DFT results

Formula; Space group; Functional; Result
yttrium cobalt indium germanide (Y₄CoInGe₄); No. 12; r2SCAN; unit cell volume (Z = 4) 843.2 Å³
ZrTiNi; P4/nmm; r2SCAN; "cell volume 103.6 Å³; number of formula units Z 2; volume per atom 17.26 Å³"
cobalt chromium oxide (CoCrO₃); No. 148; HSE06; "cell volume V (hexagonal axes) 270.4 Å³; number of formula units Z 6; volume per atom 9.014 Å³"
Sn₂WSiO₈; No. 160; WC; "unit cell volume (hexagonal axes) 981.3 Å³; number of formula units Z 3"